Simulation summary

Formula, Space group, Functional, Result
Pb₂SbBr, #156, DFT-PBE, unit-cell volume 157.8 Å³; number of formula units Z 1
Ba₄CuZn, #123, rVV10, cell volume (6 atoms) 245.5 Å³
Ba₄Pd₄Li₃AuZn₄, #160, r2SCAN+SOC, "volume of the conventional unit cell (hexagonal axes, 48 atoms) 1174 Å³"
Ta₂NiH₂, #82, DFT-r2SCAN, unit cell volume 205.6 Å³; number of formula units Z 4
Th₄Ge₃Bi, #221, r2SCAN+rVV10, unit cell volume 236.6 Å³; number of atoms in the cell 8
ZrAuGa, P-6m2, r2SCAN+rVV10, unit cell volume 110.0 Å³; number of atoms in the cell 6; volume per atom 18.34 Å³
C₁₄H₁₅NO₅, #2, r2SCAN+rVV10, cell volume 619.5 Å³; number of atoms in the cell 70
CdAuO₂, #2, DFT-HSE06, unit cell volume 116.2 Å³; number of formula units Z 2
Cd₄SeS₃, #31, DFT-r2SCAN, unit cell volume 419.5 Å³; number of formula units Z 2
zinc-blende GaSb, F-43m, DFT-PBE, cell volume V (8 atoms) 240.0 Å³
TiGa3O6, R3, DFT-r2SCAN, unit cell volume (hexagonal axes) 300.4 Å³; number of formula units Z 3
Al₂AsSb, #129, rMS-RPBEl, volume of the conventional unit cell 165.2 Å³; number of formula units Z 2
SnMoS₄, #156, rev-vdW-DF2, cell volume 122.4 Å³; number of atoms in the cell 6
ordered Ba₀.₅Sr₀.₅O₂, #38, DFT-HSE06, volume of the conventional unit cell 232.0 Å³; number of atoms in the cell 12
GaNbO4, Cmcm, vdW-DF-C09, unit cell volume (24 atoms) 299.6 Å³
CuTe, #129, r2SCAN+rVV10, unit cell volume (Z = 2) 90.79 Å³
ordered CdSe₀.₅S₀.₅, #115, PET-OMat-S (machine-learned potential), volume of the unit cell (4 atoms) 111.9 Å³
A15 Ti₃Au, -, PET-OMat-S (machine-learned potential), unit-cell volume 133.2 Å³; number of formula units Z 2
IrZn₂Sb, #31, r2SCAN+rVV10, volume of the unit cell (24 atoms) 415.2 Å³; volume per atom 17.30 Å³
NiGeO₃, #148, r2SCAN+U, conventional cell volume (hexagonal axes) 288.9 Å³; number of atoms in the cell 30; volume per atom 9.630 Å³
Cs₅GdO₄, #82, DFT-r2SCAN, cell volume V (20 atoms) 680.8 Å³; volume per atom 34.04 Å³
SrPbTe2, P4/mmm, PET-OMAD-S (machine-learned potential), volume of the conventional unit cell (4 atoms) 139.4 Å³
ScIn₃AlN₅, #44, MACE-MPA-0 (machine-learned potential), conventional cell volume 290.7 Å³; number of formula units Z 2
C₄H₅IN₂O, #2, HSE06+D3, unit cell volume (Z = 2) 319.5 Å³